Calculated properties

| formula | symmetry | system | method | GGA-PBEsol bandgap Eg [eV] | measured |
|---|---|---|---|---|---|
| cubic ScOs2 | Fd-3m, cubic | compare: structure | DFT (PBEsol) | 0.00 | ScOs2 (C14, P63/mmc): band gap = 0 eV (a metal, no gap) |